PBEsol gives Cr3Si-type Nb3Si a unit cell volume of 129.3 Å³ and a number of formula units Z of 2.
r2SCAN predicts that Cr8FeSe16Zn3 (R3m, No. 160) has a unit cell volume (hexagonal axes, Z = 3) of 1751 Å³.
r2SCAN predicts that Mg2SnGeP4 (I-4) has a unit-cell volume of 376.3 Å³, a number of atoms in the cell of 16 and a volume per atom of 23.52 Å³.
GFN1-xTB (tight binding) gives Ga6N5P (Cm, No. 8) a unit cell volume (Z = 2) of 349.1 Å³.
AM05 predicts that AgAl2CuTe4 (I-4, No. 82) has a unit cell volume of 465.9 Å³ and a number of atoms in the cell of 16.
MACE-MPA-0 (machine-learned potential) predicts that Mn2Ni3Pt (P2/m, No. 10) has a volume of the conventional unit cell of 76.58 Å³ and a number of atoms in the cell of 6.
PBE+U predicts that Ge5MnO14Sr3 (P321, No. 150) has a conventional cell volume (Z = 1) of 322.2 Å³.
B3LYP predicts that CsLa2NaTe4 (P2/m, No. 10) has a cell volume V of 339.7 Å³, a number of formula units Z of 1 and a volume per atom of 42.46 Å³.
PET-OMat-S (machine-learned potential) predicts that Mg2S3SeZn2 (P3m1, No. 156) has a volume of the unit cell of 180.3 Å³ and a number of formula units Z of 1.
r2SCAN+D3(BJ) gives SiSe2 (Ibam) (remark: doubtful: it relaxed to a cell whose proportions differ from the given one's by over 8%) a volume of the unit cell of 335.6 Å³ and a number of formula units Z of 4.
LDA predicts that LiAgAu2 (F222) has a unit cell volume of 247.7 Å³ and a number of atoms in the cell of 16.
r2SCAN predicts that thenardite-type silver sulfate has a volume of the conventional unit cell of 766.1 Å³, a number of formula units Z of 8 and a volume per atom of 13.68 Å³.
r2SCAN+U predicts that MnSc2GeO6 (R3) has a cell volume V (hexagonal axes) of 328.2 Å³, a number of atoms in the cell of 30 and a volume per atom of 10.94 Å³.
WC gives C54 TiSi2 (Fddd) a unit cell volume of 333.7 Å³, a number of formula units Z of 8 and a volume per atom of 13.91 Å³.
PBEsol gives Ag3Rh3Sb2 (P4mm, No. 99) a cell volume V of 133.3 Å³ and a number of formula units Z of 1.
AM05 gives BaCuSn3 (I4mm, No. 107) a cell volume V (Z = 2) of 261.0 Å³.
MACE-MPA-0 (machine-learned potential) predicts that Mg2O6SnTi (P4/mmm, No. 123) has a unit cell volume (10 atoms) of 122.1 Å³.
LDA predicts that zinc selenide (R3m, No. 160) has a conventional cell volume (hexagonal axes) of 387.7 Å³ and a number of atoms in the cell of 18.
r2SCAN predicts that silicon nitride (P2/m, No. 10) has a unit-cell volume (Z = 2) of 156.5 Å³ and a volume per atom of 11.18 Å³.
SevenNet-0 (machine-learned potential) predicts that NaSrLaTeO6 (F-43m) has a cell volume of 546.3 Å³, a number of formula units Z of 4 and a volume per atom of 13.66 Å³.
rev-vdW-DF2 gives Ge2Sc2Se5 (P-3m1) a unit-cell volume (9 atoms) of 211.3 Å³.
r2SCAN predicts that ThCoSn (P-62m) has a unit cell volume of 189.0 Å³ and a number of atoms in the cell of 9.
r2SCAN predicts that BO4Sb (I4_1/a, No. 88) has a volume of the unit cell of 201.8 Å³ and a number of atoms in the cell of 24.
r2SCAN gives strontium metaniobate (C2/m, No. 12) a unit cell volume (18 atoms) of 265.0 Å³.